Task: estimate the r²SCAN result for Fe₅Al₂Si (101) (space group I4/mmm, no. 139) (terminated by a half layer of Fe over Si).
Answer: vacuum work function 4.30 eV